With r2SCAN meta-GGA, we obtain for SmB3O6 [C2/c] a distance to the next valence band of 0.12 eV.
With r2SCAN+rVV10, we obtain for Ge2K2Se5 [P2_1/m] a distance to the next valence band of 0.00 eV.
With r2SCAN+rVV10, we obtain for C14H12BrNO4 [C2] a distance to the next valence band of 0.00 eV.
Calculations on MgMoO6Sn [P4_2nm] with r2SCAN meta-GGA yield a distance to the next valence band of 0.26 eV.
Calculations on ordered In0.5Ga0.5Sb [I-42d] with r2SCAN+rVV10 yield a distance to the next valence band of 0.00 eV.
Calculations on Li3Nd2Se6Y [C2/m] with r2SCAN meta-GGA yield a distance to the next valence band of 0.12 eV.
Calculations on Cl4HgTl4 [I4/m] with r2SCAN+rVV10 yield a distance to the next valence band of 0.85 eV.
Calculations on clinopyroxene magnesium metagermanate with r2SCAN meta-GGA yield a distance to the next valence band of 0.42 eV.
With r2SCAN meta-GGA, we obtain for K3O6Sr2Ta [C2/m] a distance to the next valence band of 0.01 eV.
With r2SCAN+rVV10, we obtain for AgKNaP [P2_1/m] a distance to the next valence band of 0.08 eV.
With r2SCAN+rVV10, we obtain for Cl4PoRb2 [I4/mmm] a distance to the next valence band of 1.99 eV.
With r2SCAN+rVV10, we obtain for C9H9ClO3 [P21] a distance to the next valence band of 0.42 eV.